Calculated properties

Within SG4, beta-tellurium trioxide is found to have a hole mass (harmonic mean over directions) of 2.803 m_e. AgHI₂ in I4/mcm was studied in r2SCAN (remark: doubtful), where its hole mass (harmonic mean over directions) equals 1.244 m_e. Within WC, SnGeS₄ in P-42c is found to have a hole mass (harmonic mean over directions) of 7.299 m_e. C₇BrF₄N in Pna2₁ (at a pressure of 1 GPa) was studied in r2SCAN+D3(BJ)+SOC, where its hole mass (harmonic mean over directions) equals 2.381 m_e. Within HLE16, AlAsO₄ (aluminum arsenate) in C222₁ (-2% (001) biaxial strain) is found to have a hole mass (harmonic mean over directions) of 3.444 m_e. SiSTe in P2₁/c was studied in TASK, where its hole mass (harmonic mean over directions) equals 1.791 m_e. Within TASK, AgRbCsAs in P2₁/m is found to have a hole mass (harmonic mean over directions) of 2.228 m_e. Within PBEsol, Ge4O2SBr2 in C2/m is found to have a hole mass (harmonic mean over directions) of 0.669 m_e. C34H20F4O2 in P-1 was studied in HSE06+D3(BJ) (remark: doubtful), where its hole mass (harmonic mean over directions) equals 2.109 m_e. Within HISS, Sn₂ZnPb₃Te₆ in Amm2 (remark: doubtful: the gap is so narrow that the bands may be inverted) is found to have a hole mass (harmonic mean over directions) of 0.147 m_e. Within PBEsol, Ca₂TeF₂ in P-3m1 (remark: doubtful) is found to have a hole mass (harmonic mean over directions) of 0.572 m_e. Within r2SCAN, Ga₂BP₃ in Imm2 is found to have a hole mass (harmonic mean over directions) of 0.245 m_e.